First-principles data

HgTlBr₃ in Pnma / DFT-HSE06 / calculated smallest direct gap: 2.02 eV
CrB-type YSi / MACE-MPA-0 (machine-learned potential) / mean atomic volume: 21.7 A^3/atom
CdRb₆Br₈F₃₂ in P422 / r2SCAN+rVV10 / pressure dependence of the mean index of refraction d⟨n⟩/dP: 23.02 10⁻³ per GPa / maximum M_2 (longitudinal acoustic mode): 33.38 10⁻¹⁵ s³/kg / maximum n⁷p²/(ρv) for Brillouin scattering: 304.6 10⁻⁹ m² s/kg
RbGeBr3 in Pna21 / DFT-HSE06 / calculated smallest direct gap: 2.52 eV
(11-20) NbTaCN surface in R3m, 6.3 Å thick film / DFT-PBE / density of states within about 0.2 eV of the Fermi energy: 0.555 states/eV per atom
Mn₃Li₂F₁₂ in P312 / r2SCAN+U / formation enthalpy: -2.81 eV atom⁻¹
AlHg₂AgS₄ in I-4 / r2SCAN+rVV10 / formation enthalpy: -0.54 eV atom⁻¹
AlZnLuH in P4/nmm / DFT-r2SCAN / net magnetic moment μ: 0.00 μB/atom
MnMg₂O₃ in P-3m1 / r2SCAN+U / ρ: 4.25 g/cm³ / ΔE vs. competing phases: 15 meV per atom
SrKSb₂O₆ in Fm-3m / DFT-r2SCAN / mean atomic volume: 13.5 A^3/atom
Hf₃C in P6₃/mmc / DFT-r2SCAN / net magnetic moment μ: 0.00 μB/atom
ZnAl2S4 in Fd-3m / DFT-r2SCAN / Fröhlich α_e: 0.81 / electron Fröhlich polaron binding energy E_pol: 43.6 meV / clamped-ion dielectric constant ε_∞ for polaron modeling: 5.81 / zero-frequency permittivity ε(0) used in polaron modelling: 10.6 / average energy of the polar LO modes: 53 meV
(10-10) YF₃ surface in P6₃/m / DFT-r2SCAN / surface energy σ: 0.50 J m⁻²
orthorhombic GeS in Pnma, sheet, 2 layers / rVV10 / energy of cleavage: 0.53 J m⁻²
LaCs₃I₄Br₂ in P-4 / r2SCAN+rVV10, harmonic / r2SCAN-calculated lowest optical vibrational frequency at Γ (minus sign for imaginary modes): 21 1/cm / r2SCAN maximum zone-center phonon frequency without the nonanalytic correction: 161 1/cm / r2SCAN minimum phonon frequency ω_min over cell-doubling modes (< 0 if imaginary): 13 1/cm / frequency of the most unstable phonon mode from r2SCAN (negative, or 0 if all modes are stable): 0 1/cm / highest frequency in the r²SCAN phonon dispersion: 174 1/cm / mode-averaged phonon frequency ω_avg from the r2SCAN meta-GGA: 66 1/cm
rock-salt SrO / PBE+D3(BJ) / polycrystalline longitudinal elastic wave velocity v_l: 5.802 km/s / aggregate shear-wave velocity V_S: 3.428 km/s / Debye temperature from elastic wave velocities: 438.3 K [experimental value: longitudinal speed of sound = 5.674 km/s (rock salt, single crystal, 300 K, Hill average from single-crystal constants, ultrasonic pulse), transverse speed of sound = 3.43 km/s (rock salt, polycrystal), Debye temperature = 438.1 K (rock salt, 298 K, from elastic constants, Hill average of single-crystal elastic constants, ultrasonic pulse)]
Ti4GaSi7 in I-4m2 / DFT-r2SCAN / mean atomic volume: 14.4 A^3/atom
CuCl in P4₂/ncm / DFT-HSE06 / calculated smallest direct gap: 3.76 eV [experimental value: CuCl (F-43m): band gap = 3.31 eV]
wurtzite BeS / PBE0 / calculated minimum vertical band gap: 7.053 eV
TlCa₂Li in Fm-3m / DFT-r2SCAN / net magnetic moment μ: 0.00 μB/atom
Zn₂Nb in Fd-3m / PET-MAD-S 1.6 (machine-learned potential) / shear modulus (VRH average): 73.79 GPa / polycrystalline Young's modulus (Hill): 188.1 GPa / elastic modulus C11: 277.0 GPa / elastic modulus C12: 70.12 GPa / elastic modulus C44: 58.71 GPa / ν_VRH: 0.275
NbSCl in P-3m1 / vdW-DF-cx / ρ: 4.63 g/cm³
CrNa₂F₄ in P2₁/c / r2SCAN+U / ρ: 3.27 g/cm³
crystal of WSe₂ grown at anion share 0.6 and a temperature of 1000 °C, with tantalum doping of 10^20.65 per cm³ / HSE06 defect energies with mass action (remark: in holes, at the solubility limit) / log10 of the doping limit in cm⁻³: 20.92